Computed values

1. Gd2O7Zr2 pyrochlore: r²SCAN volume of the conventional unit cell 1182 Å³, number of formula units Z 8
2. InGaAl2Sb2As2 [Cm]: GGA-PBEsol volume of the conventional unit cell 431.3 Å³, number of atoms in the cell 16, volume per atom 26.95 Å³
3. ZrZn3 [Pm-3m]: r2SCAN+SOC volume of the conventional unit cell (4 atoms) 65.61 Å³, volume per atom 16.40 Å³
4. monoclinic PSe3Y [P21, monoclinic]: r2SCAN+rVV10 volume of the conventional unit cell 253.5 Å³, number of atoms in the cell 10
5. orthorhombic Cu2Ni5 [Immm, orthorhombic]: r²SCAN volume of the conventional unit cell 150.6 Å³, number of formula units Z 2, volume per atom 10.76 Å³
6. tetragonal Bi2ClO4Y [P4/mmm, tetragonal]: r2SCAN+D4 volume of the conventional unit cell 132.2 Å³, number of atoms in the cell 8
7. vacancy-ordered double perovskite Cl6PtRb2: GGA-PBEsol volume of the conventional unit cell 965.7 Å³, number of formula units Z 4
8. orthorhombic Cs3Er2Sb3 [Cmcm, orthorhombic]: r²SCAN volume of the conventional unit cell 1415 Å³, number of atoms in the cell 32